DFT results

Calculations on hafnium diselenide (#137) with PBE yield a unit-cell volume (6 atoms) of 143.3 Å³.